DFT results

r2SCANh gives Ga₃BO₆ (Pnma) a calculated electronic band gap of 4.78 eV.
DFT-r2SCAN predicts that double perovskite NbYSr₂O₆ has a VBM shift per unit temperature at 300 K excluding lattice expansion of 0.46 meV/K, a fixed-lattice zero-point renormalisation of the valence band edge of 386 meV and a valence band edge shift at 300 K (fixed lattice) of 469 meV.